First-principles data

At the PBE+D3 level, In2BP3O12 (P63/m) shows a unit cell volume of 459.7 Å³ and a number of formula units Z of 2.
At the r2SCAN level, Y4CS2 (Cmmm) shows a unit cell volume (14 atoms) of 317.8 Å³.
According to PBE, Co6W7 (R-3m) has a unit cell volume (hexagonal axes) of 518.3 Å³ and a number of atoms in the cell of 39.
At the PET-MAD-S 1.6 (machine-learned potential) level, H4NF (P63mc) shows a unit cell volume (12 atoms) of 120.5 Å³.
At the r²SCAN+rVV10 level, InY3N (Pm-3m) shows a unit cell volume of 110.2 Å³ and a number of atoms in the cell of 5.
At the LDA level, W2CaBaO8 (I-4) shows a unit cell volume (24 atoms) of 338.9 Å³.
At the PBEsol level, FeCsF6 (R-3m) shows a unit cell volume (hexagonal axes) of 416.4 Å³ and a number of atoms in the cell of 24.
According to PBE0, MgAlGaSnAs4 (I-4) has a unit cell volume (16 atoms) of 401.8 Å³ and a volume per atom of 25.11 Å³.
At the r2SCAN level, GaAu3 (I4/mcm) shows a unit cell volume (Z = 4) of 276.0 Å³.
At the MACE-MPA-0 (machine-learned potential) level, Al2B3N5 (Cm) shows a unit cell volume of 181.8 Å³ and a number of atoms in the cell of 20.
At the PET-OMAD-S (machine-learned potential) level, HgCdSe2 (P-4m2) shows a unit cell volume of 113.8 Å³ and a number of atoms in the cell of 4.
According to r²SCAN+rVV10, C9H10Cl2N2 (P-1) has a unit cell volume of 461.8 Å³ and a number of formula units Z of 2.
According to BEEF-vdW, AuSb (Cmcm) has a unit cell volume of 211.4 Å³, a number of formula units Z of 4 and a volume per atom of 26.43 Å³.
At the r2SCAN level, Rh5Mo3 (Cmmm) shows a unit cell volume (16 atoms) of 228.6 Å³.
According to PBE, NbTa2N3 (Cm) has a unit cell volume of 131.3 Å³ and a number of formula units Z of 2.
At the SevenNet-l3i5 (machine-learned potential) level, barium carbonate (BaCO3) (C2/m) shows a unit cell volume of 328.1 Å³ and a number of formula units Z of 4.
At the rVV10 level, C2H2N6O4 (P21/c) shows a unit cell volume of 606.1 Å³, a number of formula units Z of 4 and a volume per atom of 10.82 Å³.
According to BEEF-vdW, Mn2LaO6 (P-31m) has a unit cell volume (9 atoms) of 112.7 Å³ and a volume per atom of 12.53 Å³.
At the HISS level, manganese hexafluorotitanate (MnTiF6) (P-1) shows a unit cell volume of 125.0 Å³ and a number of atoms in the cell of 8.
At the r2SCAN level, Sn2Co3Nb2 (R3m) shows a unit cell volume (hexagonal axes, Z = 3) of 331.8 Å³.
At the PBEsol level, BiCdSrK2Sb (I212121) shows a unit cell volume (24 atoms) of 876.4 Å³.
At the r2SCAN level, In8IrGd2 (P4/mmm) shows a unit cell volume (Z = 1) of 261.0 Å³ and a volume per atom of 23.73 Å³.
At the MACE-MPA-0 (machine-learned potential) level, TaBiSr2O6 (C2/m) shows a unit cell volume (20 atoms) of 305.5 Å³.
According to r2SCAN, chalcopyrite BeGeAs2 has a unit cell volume of 317.4 Å³ and a number of formula units Z of 4.
According to MS-PBEl, LiHClBr (Cm) has a unit cell volume of 202.3 Å³ and a number of atoms in the cell of 8.
According to r2SCAN, Mn3HfN (Pm-3m) has a unit cell volume (5 atoms) of 65.95 Å³.
At the PET-OMat-S (machine-learned potential) level, Mo5Ga2C3 (R-3m) shows a unit cell volume (hexagonal axes, 30 atoms) of 385.5 Å³.
At the LDA level, calcium antimonide (Ca3Sb2) (P-3m1) shows a unit cell volume (Z = 1) of 153.2 Å³.
At the PBEsol level, Au4In4Te7Se (Cm) shows a unit cell volume of 1041 Å³ and a number of atoms in the cell of 32.
At the r2SCAN level, Al2CTe (P-4m2) shows a unit cell volume (Z = 1) of 75.06 Å³ and a volume per atom of 18.76 Å³.
At the HSEsol level, NaCl-type strontium oxide shows a unit cell volume of 132.9 Å³ and a number of formula units Z of 4.
According to BEEF-vdW, osmium sesquisilicide (Os2Si3) (Pbcn) has a unit cell volume of 569.2 Å³ and a number of formula units Z of 8.